| Formula | Space group | Case | Method | Result | observed |
|---|---|---|---|---|---|
| In₂WO₆ | No. 19 | - | DFT-r2SCAN | Pugh's ratio B/G 2.85; speed of longitudinal sound waves 5.65 km/s; shear-wave speed c_s 2.76 km/s; Debye sound velocity v_D 3.11 km/s; Θ_D 400 K; minimum phonon thermal conductivity 1.2 W m-1 K-1 | - |
| strontium magnesium tungstate | No. 14 | - | DFT-r2SCAN | E_above_hull 0.0 meV/atom; cohesive energy of the solid 6.05 eV atom⁻¹; crystallographic density D_x 6.43 g/cm³; spin-orbit-corrected formation energy per atom -3.013 eV atom⁻¹ | - |
| cubic ScAl₃(110)/tetragonal SnO₂(100) | - | - | r²SCAN+rVV10 | shortest nearest-neighbour distance across the interface 1.75 Å; dipole-induced potential shift at the interface -2.44 eV | - |
| RbTlCdBr₆ | No. 149 | - | r²SCAN+rVV10 shifted to the HSE06 gap | computed onset–gap separation (E_onset − E_gap) 0.16 eV; direct-transition absorption onset at α = 10 × 10⁴ cm⁻¹ 3.18 eV; coefficient of direct absorption for 589 nm light 0.00 per μm; ideal solar cell efficiency for a 0.5 μm thick absorber with direct absorption only 6.8 % | - |
| Eu₂TeI₂ | No. 166 | - | r²SCAN+rVV10 | Te 5p-band center vs. VBM (occupied states) -3.23 eV; iodine 5p occupation number per atom 5.3; I 5p-band center vs. VBM (occupied states) -3.82 eV | - |
| strontium scandate | No. 227 | - | DFT-r2SCAN | crystallographic density D_x 4.05 g/cm³; energy relative to competing phases 63 meV/atom; cohesive energy of the solid 6.62 eV atom⁻¹ | SrSc2O4 (Pnma): density = 4.59 g/cm³ |
| bartelkeite (PbFeGe₃O₇(OH)₂·H₂O) | - | - | r²SCAN+U | square root of the a-axis mean-square displacement of Ge at 298 K 0.064 Å; rms displacement u_rms of Ge along [010] at T = 298 K 0.067 Å; root mean square atomic displacement (Ge, ∥ c, 298 K) 0.072 Å; square root of the a-axis mean-square displacement of O at 298 K 0.094 Å; rms displacement u_rms of O along [010] at T = 298 K 0.095 Å; root mean square atomic displacement (O, ∥ c, 298 K) 0.096 Å | - |
| Cd3ZnTe4 | I-42m | Li on Cd's site, site 2a at 0 0 0 | DFT-HSE06 | trap level E_t − E_v (1-/0) 0.06 eV; trap depth E_c − E_t (1-/0) 1.65 eV | - |
| LaRh2P2 | P4/nmm | - | DFT-r2SCAN | phonon cutoff energy 48 meV | - |
| ordered Mg₀.₈Hg₀.₂S₀.₄Se₀.₆ | No. 160 | - | DFT-HSE06 | formation energy per atom -1.24 eV atom⁻¹ | - |
| Cu₂SiSe₃ | No. 36 | - | DFT-r2SCAN | elastic modulus c44 24.7 GPa; elastic modulus c55 27.4 GPa; elastic modulus c66 30.6 GPa | - |
| La₆Mg₂₃As | No. 225 | - | DFT-r2SCAN | L* value 86; CIELAB a* 0.00; b* coordinate in CIELAB colour space 8; colour coordinate C* (CIELAB) 8 | - |
| Li2Ag(CO3)2 | P-1 | - | DFT-r2SCAN | electron effective mass at 2° from the a axis 6.0 mₑ | - |
| Pb3Te2Cl2 | C2/m | - | r²SCAN+rVV10 | NN Pb–Cl separation 2.88 Å; NN Pb–Te separation 3.15 Å | - |
| Ca₄O₃ | No. 221 | - | DFT-r2SCAN | total magnetic moment per atom 0.00 μ_B/atom | - |
| In2S3 | C2/c | - | PET-OMat-S+D3(BJ) (machine-learned potential) | total energy with respect to the C2/m structure 53.37 meV/atom | - |